DFT results

r2SCAN meta-GGA run on RbKF3 (Imma) finished: mean Bader effective charge Q_B of Rb = 0.91 e, mean Bader effective charge Q_B of K = 0.89 e, mean Bader effective charge Q_B of F = -0.60 e
r2SCAN meta-GGA run on Y5NiAg4 (P4/mmm) finished: optical dielectric constant (real part, 633 nm) = -3.4, ε″(633 nm) = 7.2
HSE06 hybrid DFT run on melt-quenched amorphous Si40N40O20, Ir replacing Si, avg. over sites (remark: this method failed its lab check in oxides; a learned potential made the glass) finished: E(+1/0) - E_VBM = 0.91 eV, E_CBM - E(+1/0) = 3.78 eV, E(0/−1) - E_VBM = 2.10 eV, E_CBM - E(0/−1) = 2.58 eV, E(−1/−2) - E_VBM = 3.28 eV, E_CBM - E(−1/−2) = 1.41 eV
r2SCAN meta-GGA run on La3Mg3IrAu2 (P-62m) finished: reflectivity for light of wavelength 450 nm = 47 %, reflectivity for light of wavelength 550 nm = 55 %, reflectivity for light of wavelength 633 nm = 65 %, reflectivity for light of wavelength 650 nm = 64 %
r2SCAN meta-GGA run on Pt2CuSn (P4/mmm) finished: interband ε_2 at 0.5 eV = 25, interband ε_2 at 0.75 eV = 15, interband ε_2 at 1 eV = 12, interband ε_2 at 1.25 eV = 10, interband ε_2 at 1.5 eV = 14, interband ε_2 at 2 eV = 20
r2SCAN with HSE06 band edges run on barylite-1O (BaBe2Si2O7), Al replacing Si finished: E_ZPL (electron capture, initial charge 0) = 6.08 eV, ⟨ħω⟩ (e⁻ capture, initial q = 0) = 75 meV, luminescence peak if a centre of charge 0 captures an electron radiatively = 4.78 eV
r2SCAN with HSE06 band edges run on low-temperature Ru2Ge3, As replacing Ge, position 8d, fractional coordinates 0.07, 0.22, 0.96, growth limit with the lowest E_form for this defect finished: defect formation energy at the valence band maximum (q = +1) = 0.01 eV, defect formation energy at the valence band maximum (q = 0) = 0.88 eV
DFT (PBEsol) run on Fe2RuAl3 (P4/mmm) finished: magnetic moment per atom = 0.27 μB per atom
r2SCAN meta-GGA run on MgAu6Zn5 (Cmmm) finished: partial DOS of Au 5d states at E_F per eV and Au atom = 0.049, partial DOS of Zn 3d states at E_F per eV and Zn atom = 0.004
r2SCAN meta-GGA run on YAg4Al8 (I4/mmm) finished: mean atoms-in-molecules (AIM) basin volume for Y = 17.1 Å^3, mean atoms-in-molecules (AIM) basin volume for Ag = 23.0 Å^3, mean atoms-in-molecules (AIM) basin volume for Al = 14.6 Å^3
r2SCAN+rVV10 run on Sr3Ga2P4 (Pnnm) finished: elastic stiffness C44 = 54.8 GPa, elastic stiffness C55 = 38.2 GPa, elastic stiffness C66 = 31.3 GPa
r2SCAN+rVV10 run on Mg4Sb2O9 (P-3c1), (10-10) facet finished: specific surface energy = 1.68 J/m^2